Computed values

* GdO(OH) in #129: r²SCAN cell volume V (Z = 2) 84.88 Å³
* Hf2Ta2C3 in #166: r²SCAN cell volume V (hexagonal axes, 21 atoms) 274.1 Å³
* LaTe3 in #63: revPBE+D3 cell volume V (16 atoms) 485.4 Å³
* NaZn2Ta3O10 in P4/mmm: GGA-PBE cell volume V (Z = 1) 228.4 Å³
* zeta-Nb2O5: HSE cell volume V 337.1 Å³, number of formula units Z 4
* BaMgO4 in #5: GGA-PBEsol cell volume V (Z = 2) 159.6 Å³
* La6CrGe2S14 in #1: r²SCAN cell volume V (23 atoms) 545.6 Å³, volume per atom 23.72 Å³
* ZnThWO6 in #2: r²SCAN cell volume V 244.4 Å³, number of atoms in the cell 18